Simulation summary

crystal & symmetry & case & functional & result \\
\hline
Na (sodium) & Im$\bar{3}$m & pressurized to 8 GPa & DFT-PBE & D(E) averaged from about 0.2 eV below to about 0.2 eV above E$_{F}$ 0.358 states/eV per atom; ⟨v$_{F}$⟩ 11.76 10⁵ m/s \\
ZnCdHg2S4 & Pm & 3 + 3 superlattice & PW91 & heat of formation -0.54 eV/atom \\